DFT results

* tetragonal Pb2TiNbO6 [P4/mmm], +1% biaxial strain in the (001) plane: HISS calculated band-gap energy 0.0 eV
* trigonal SrMn(PO4)2 [P-3]: r²SCAN+U VBM offset between the two spin channels 0.05 eV, CBM offset between the two spin channels 0.70 eV
* monoclinic CuAlO(AsO4) [P2_1/c], at 300 K: r²SCAN lattice thermal conductivity along the a axis 6.7 W/m·K, phonon thermal conductivity along b 8.4 W/m·K, κ_L,c 5.7 W/m·K
* RaSrMgP2 [Cmc21]: r²SCAN+rVV10 electron effective mass m* 0.40 m0
* monoclinic Li2IrO4 [C2/m]: r²SCAN electron occupation of the 5d subshell per iridium atom 6.1, Ir 5d-band center vs. E_F (occupied states) -4.79 eV, electron occupation of the 2p subshell per oxygen atom 4.9, O 2p-band center vs. E_F (occupied states) -3.41 eV
* monoclinic Mg2Ag2Ga [C2/m]: r²SCAN V/N 18 Å^3/atom
* rhombohedral Cs4ZnP2 [R-3m], -0.8% biaxial strain in the (0001) plane: r²SCAN unit-cell parameter a 6.126 angstrom, c lattice constant 27.56 angstrom, ρ 3.666 g/cm3, mean NN distance 3.008 angstrom, minimum first-shell coordination distance d_min of Cs 3.546 angstrom, longest Cs bond length in the first coordination shell 3.750 angstrom
* beta-indium(II) selenide: r²SCAN Frohlich mass (hole) 0.46 m0, Fröhlich-model mass m* of conduction electrons 0.12 m0
* Na3WO4Cl [P4/nmm]: DFT-LDA calculated band-gap energy 4.6 eV
* orthorhombic sodium metaniobate (NaNbO3) [Pmn2_1]: r²SCAN electron occupation of the 4d subshell per niobium atom 2.5, DOS-weighted average of E − E_VBM over occupied Nb 4d states -3.53 eV, electron occupation of the 2p subshell per oxygen atom 4.9, DOS-weighted average of E − E_VBM over occupied O 2p states -2.08 eV
* (0 0 1)-oriented monoclinic Sr2CoF6 surface [P2_1/c], outermost layer F, subsurface Sr2F2, from the bulk band edges: r²SCAN+U surface electron affinity (EA) 2.8 eV
* monoclinic FrBrCl [C2/m]: AK13 (remark: doubtful) electron effective mass m* 3.89 m0
* BaCu2GeS4 [P3121]: r²SCAN lowest ω_opt(Γ) (< 0 if imaginary) 48.51 cm-1, mean clamped-ion dielectric constant 7.027, directionally averaged long-wavelength refractive index 2.651
* monoclinic thallium hafnium bromide (Tl2HfBr6) [C2/m]: GGA-PBEsol (remark: without LO-TO splitting) highest optical phonon frequency at Γ 201 cm-1
* tetragonal YVMnGe2 [I-4m2]: r²SCAN V/N 18 Å^3/atom
* cubic ZrCoNiSn [F-43m]: r²SCAN first-neighbor distance r(Co–Sn) 2.72 angstrom, first-neighbor distance r(Zr–Co) 2.72 angstrom, first-neighbor distance r(Zr–Ni) 2.72 angstrom
* CaTiGeO5 [C2/c], (110) surface, ending in O over CaGeO, from the bulk band edges: HSE surface electron affinity (EA) 4.2 eV
* tetragonal Cu4TiSe4 [I-42m]: r²SCAN elastic tensor component C11 106 GPa, elastic tensor component C12 47.3 GPa, elastic tensor component C13 53.2 GPa, elastic tensor component C33 102 GPa, elastic tensor component C44 34.8 GPa, elastic tensor component C66 42.0 GPa
* tetragonal VPdCu [P4/nmm]: r²SCAN volume dependence of the magnetic moment, ∂ln m/∂ln V 2.42, bulk modulus −V(∂P/∂V) 181 GPa
* KTa0.25Sb0.75O3/CaZrO3 on SrTiO3(001): a dielectric-dependent hybrid + SOC valence band lineup (KTa0.25Sb0.75O3 measured from CaZrO3) -0.277 eV, calculated energy gap of KTa0.25Sb0.75O3 3.582 eV, calculated energy gap of CaZrO3 6.229 eV
* hexagonal CaPb2P2 [P6_3/mmc]: r²SCAN+rVV10 shifted to the HSE06 gap calculated offset of the absorption onset above the band gap 0.68 eV, energy at which direct absorption first reaches 10 per micrometre 1.99 eV, direct absorption coefficient at 589 nm 14 per μm, theoretical maximum power conversion efficiency of a 0.5 μm thick solar cell from direct absorption 10.6 %
* C2H13NO12Se2U [P-1]: r²SCAN + SOC valence-band spin splitting Δ_v 0.00 meV, spin-splitting coefficient α_VB 0.00 eV Å, conduction-band spin splitting 0.00 meV, spin-splitting strength α in the conduction band 0.00 eV Å
* orthorhombic BaAg2SiTe2S2 [Fmm2]: r²SCAN+rVV10 calculated minimum direct band gap with spin-orbit coupling 1.20 eV
* Pd2Si(10-10)/CrSBr(001) interface: r²SCAN+rVV10 d_min (film–substrate) 2.69 angstrom, interfacial dipole -0.74 eV